formula, space group, theory, remark, result
InAl4GaN6, Cm, HSE06, doubtful: it includes the strain energy of another functional's geometry, energy of mixing from InGa5N6 and InAl5N6 in the P31m structure -4.874 meV/atom
intermetallic Y2ZnIn, P4/mmm, r2SCAN, -, lattice constant a 3.641 Å; lattice constant c 7.396 Å; density 6.063 g/cm³; mean distance to the nearest neighbour 3.133 Å; mean distance from Y to its 14 nearest neighbours 3.381 Å